compound	symmetry	case	functional	remark	result
WRuP	Pnma, no. 62	recoil-free γ-ray resonance absorption by ruthenium-99	r²SCAN	-	Ru isomer shift δ (vs. Ru metal) -0.32 mm/s; signed quadrupole coupling constant (QCC) of Ru -0.21 mm/s; zz component of the Ru electric-field-gradient tensor in its principal axis system -2.76 ×10²¹ V/m²; EFG asymmetry parameter η at the Ru site 0.66
Ti2TeS2	P21/m	-	r²SCAN	-	net spin moment 0.05 μ_B/atom
La2Y3Pt2	C2/m	-	r²SCAN	-	stiffness coefficient c11 79.8 GPa; stiffness coefficient c12 35.5 GPa; stiffness coefficient c13 32.9 GPa; stiffness coefficient c22 89.4 GPa; stiffness coefficient c23 31.9 GPa; stiffness coefficient c33 74.6 GPa
WMoSe2S2	P3m1, no. 156	-	r2SCAN+rVV10	-	average W Bader charge 1.31 e; average Mo Bader charge 1.18 e; average Se Bader charge -0.54 e; average S Bader charge -0.71 e
Ba2In2Bi3	C2/m, no. 12	-	r2SCAN+rVV10	-	Fermi-level density of states g(E_F) in the presence of SOC 0.18 per eV per atom
LaCoHf2N4	Pmma	-	r²SCAN	-	calculated density 10.34 g cm⁻³; energy relative to the most stable decomposition products 133 meV per atom; atomisation energy per atom 6.49 eV atom⁻¹; DOS at E_F 0.28 per eV per atom
MnSnWO6	P-31c, no. 163	-	r2SCAN+U	-	calculated band-gap energy 2.07 eV
CaRu2As2	I4/mmm, no. 139	-	RPA@r2SCAN	-	enthalpy of formation -0.64 eV atom⁻¹
In3ICl2	I4/mmm, no. 139	-	r2SCAN+rVV10	-	CBM effective mass 0.36 m_e
L12 TiCo3	-	-3.6% biaxial strain in the (111) plane	r2SCAN+SOC	doubtful	net spin moment 0.68 μ_B/atom
NiPd5In2	P4/mmm, no. 123	double counting: fixed, kelvin: 600	PBEsol+DMFT at 600 K with a fixed double counting, paramagnetic	-	energy gap from paramagnetic DMFT 0.0 eV; largest persistent on-site moment along one axis in the paramagnetic DMFT solution 0.60 μ_B; largest equal-time local moment ⟨m_z²⟩^(1/2) from dynamical mean-field theory (DMFT) 1.05 μ_B
Zr5FeSb3	P6_3/mcm, no. 193	Sn-for-Sb substitution (SnSb), 1 in 12	HSE	-	DOS within ~0.4 eV of E_F 0.489 states/eV per atom; spin polarization near E_F 12.48 %; cell spin magnetic moment 6.162 μ_B; max. atomic spin moment m_s 2.522 μ_B